Simulation summary

crystal  symmetry  method  net moment [μB/formula unit]
SrSn  Cmcm  DFT-r2SCAN  0.00
AgCoF5  P-1  r²SCAN+U  0.00